Calculations on PdSe2O5 (space group C2/c) (at T = 600 K) with r2SCAN+rVV10 yield a lattice thermal conductivity within one 100 nm grain (a) of 1.2 W/(m K), a lattice thermal conductivity within one 100 nm grain (b) of 1.6 W/(m K) and a lattice thermal conductivity within one 100 nm grain (c) of 2.3 W/(m K).
Calculations on intermetallic La3Ni4In2 (space group C2/m) with r2SCAN yield a bulk modulus of 78 GPa.
Calculations on intermetallic VNi4Pt4 (space group P1) with r2SCAN yield a states at the Fermi level per eV per atom of its element (V 3d) of 1.16, a states at the Fermi level per eV per atom of its element (Ni 3d) of 1.17 and a states at the Fermi level per eV per atom of its element (Pt 5d) of 0.53.
With r2SCAN with spin-orbit coupling, we obtain for Ruddlesden-Popper Sr3Hf2O7 (space group Cmc21) a Rashba coefficient of the conduction edge in r2SCAN of 0.37 eV Å, a share of the conduction edge's spins on one axis in r2SCAN of 100 %, an overall share of the conduction edge's spins on one axis in r2SCAN of 99 % and a valley splitting of the valence edge in r2SCAN of 0.000 meV.
Calculations on the point defect N(O) in Pb2(SO4)F2 (space group C2/c) (8f site at (0.09, 0.36, 0.29), most favorable growth conditions for the defect) with r2SCAN with HSE06 band edges yield a formation energy with Fermi level in mid gap of 2.40 eV.
With HSE06, we obtain for holes in beta′-As2Te3 (space group P21/m) a Seebeck coefficient at 300 K (doping 1e+18 per cm³) of 506 μV/K, a Seebeck coefficient at 300 K (doping 1e+19 per cm³) of 312 μV/K, a Seebeck coefficient at 300 K (doping 1e+20 per cm³) of 144 μV/K and a Seebeck coefficient at 300 K (doping 1e+21 per cm³) of 47 μV/K.
With r2SCAN, we obtain for C49-TiSi2 on Si(001), with segregated Be an interface energy of 1.57 J/m².
With r2SCAN, we obtain for Rb2Hg7 (space group P-3m1) an elastic constant (C11) of 22.3 GPa, an elastic constant (C12) of 13.8 GPa, an elastic constant (C13) of 14.1 GPa, an elastic constant (C33) of 24.9 GPa, an elastic constant (C44) of 7.9 GPa and an elastic constant (C14) of 1.9 GPa.
With r2SCAN, with HSE06's ε∞, we obtain for GdBO3 (space group Pnma) a highest vibration at Γ, with the longitudinal shift of 1441 cm⁻¹.
With r2SCAN+U, we obtain for TlMn(PO4)2 (space group R-3) a formation energy of -2.0 eV/atom.
Calculations on the rubidium sodium uranium sulfide Rb3NaU3S8 (space group R-3m) with r2SCAN+rVV10 yield a site moments (U) of 1.92 μB.
With r2SCAN, we obtain for intermetallic SrPdPt2 (space group R-3m) a states at Fermi level with spin-orbit coupling of 0.62 per eV per atom.
With PBEsol, we obtain for Cs2NbCl4I2 (space group I4/mmm) a volume of 34 Å³/atom.
With PBEsol, we obtain for the (100) surface of CeCoSb2 (space group P4/nmm) (6.5 Å film) a computed band gap of 0.0 eV.
Calculations on intermetallic PrZn2 (space group Imma) with r2SCAN yield a rms displacement at 298 K (Pr, a) of 0.101 Å, a rms displacement at 298 K (Pr, b) of 0.102 Å, a rms displacement at 298 K (Pr, c) of 0.110 Å, a rms displacement at 298 K (Zn, a) of 0.101 Å, a rms displacement at 298 K (Zn, b) of 0.120 Å and a rms displacement at 298 K (Zn, c) of 0.104 Å.
Calculations on CaAl2Si6O16 (space group P1) with r2SCAN yield a largest longitudinal e of 0.51 C/m² and a largest thickness coupling k2 of 8.4 %.
Calculations on Mg2SCl2 (space group P-3m1) with r2SCAN+rVV10 yield a hole mass (in the ab plane) of 0.93 m_e.
With r2SCAN, we obtain for the (10-11) surface of Ca3Mg2Cu2As4 (space group P-3m1) (ending in As over Ca) a computed gap at face of 0.31 eV.
With DD-RSH-CAM, we obtain for the point defect K(Ba) in barium strontium tungsten oxide Ba2SrWO6 (space group C2/m) (remark: further charges may be stable) a transition level above valence band (+1/-1) of 1.95 eV and a transition level below conduction band (+1/-1) of 3.66 eV.
Calculations on intermetallic Sc2PdZn (space group P4/mmm) with r2SCAN yield a unscreened plasma energy of free electrons of 4.93 eV, a least unscreened plasma energy over polarisations of 4.57 eV, a lowest plasmon of 12.55 eV, a plasmonic quality −ε1/ε2 at 633 nm of 0.55, a sunlight absorbed by an opaque piece of 42 % and a daylight through a 10 nm film of 47 %.
Calculations on HgSnS (space group Cmcm) with r2SCAN+rVV10 yield a shear modulus of 10.6 GPa, a Young's modulus of 28.0 GPa, a Poisson ratio of 0.33, a density of 7.42 g/cm³, a hydrostatic bulk modulus of 24.5 GPa and a universal anisotropy index of 3.4.
With r2SCAN with hybrid band edges, we obtain for ZrxSi1−xO2 (x = 0.7)/GaN (remark: a learned potential made the glass; this method failed a lab check: barrier for electrons) an electron barrier of 1.96 eV.
Calculations on Al substituting for Co in YCo3Cu2 (space group P6/mmm) (1 in 18) with r2SCAN yield a density of states within about 0.4 eV of the Fermi level of 0.620 states/eV per atom, a spin polarisation near the Fermi level of -38.80 %, a net spin moment of the cell of 23.76 μB and a largest spin moment on one atom of 1.758 μB.
With r2SCAN, we obtain for GaRuSbO6 (space group P42nm) a rms displacement along one axis at 0 K (Ga) of 0.035 Å, a rms displacement along one axis at 0 K (Ru) of 0.028 Å, a rms displacement along one axis at 0 K (Sb) of 0.028 Å and a rms displacement along one axis at 0 K (O) of 0.051 Å.
Calculations on N on Te's site in OsTe2 (space group Pnnm) with r2SCAN with HSE06 band edges (remark: further charges may be stable) yield a transition level above valence band (+1/0) of 1.01 eV and a transition level below conduction band (+1/0) of 0.11 eV.
With r2SCAN+rVV10, we obtain for C20H40CuN6O8 (space group P-1) a site moments (Cu) of 0.64 μB.
With r2SCAN, we obtain for intermetallic La3YCu4 (space group P4/mmm) a formation energy of -0.1 eV/atom.
With r2SCAN, we obtain for intermetallic Sr6In5Ga (space group Cmmm) a unscreened plasma energy of free electrons of 5.34 eV, a least unscreened plasma energy over polarisations of 5.20 eV, a lowest plasmon of 10.12 eV, a plasmonic quality −ε1/ε2 at 633 nm of 0.96, a sunlight absorbed by an opaque piece of 33 % and a daylight through a 10 nm film of 39 %.
Calculations on Co3As (space group Cmcm) with r2SCAN yield a unscreened plasma energy of free electrons of 4.68 eV, a least unscreened plasma energy over polarisations of 3.49 eV, a lowest plasmon of 18.54 eV, a plasmonic quality −ε1/ε2 at 633 nm of 0.32, a sunlight absorbed by an opaque piece of 36 % and a daylight through a 10 nm film of 21 %.
Calculations on the neutral point defect Va(Te) (next to 1 Cd and 3 Zn) in Cd3Zn3S4Te2 (space group Cm) (36-atom simulation cell, with respect to the elemental phases) with LDA (remark: doubtful: it includes the strain energy of another functional's geometry) yield a formation energy of 2.4 eV.
Calculations on the barium uranium plutonium oxide Ba3U2PuO9 (space group C2/m) with r2SCAN+U yield an energy above hull of 52 meV/atom and a density of 8.08 g/cm³.
With r2SCAN, we obtain for intermetallic PdAuSn4 (space group P4/mmm) a width of hyperbolic range of 0.00 eV and a mean interband ε2 from 800 to 2500 nm of 37.